crystal; space group; method; remark; result
Ni3Pt; I4/mmm; DFT-r2SCAN; -; "log moment slope with log volume 0.73; hydrostatic bulk modulus 225 GPa"
PdBi (20-21) surface; P6_3/mmc; r2SCAN+rVV10; perhaps lowered by a distortion; surface energy 0.91 J/m2